Computed values

At the r²SCAN+rVV10 level, Br6HgRbRu (No. 149) shows a VB1–VB2 splitting in the spin channel of the VBM of 0.04 eV.

According to r²SCAN+U, MgO4Ti2 (No. 88) has a VB1–VB2 splitting in the spin channel of the VBM of 0.00 eV.

According to r²SCAN, NpO8RbS2 (No. 14) has a VB1–VB2 splitting in the spin channel of the VBM of 0.00 eV and a depth of the opposite-spin valence-band top below the VBM of 2.98 eV.

At the r²SCAN+U+rVV10 level, Br3V (No. 15) shows a VB1–VB2 splitting in the spin channel of the VBM of 0.00 eV.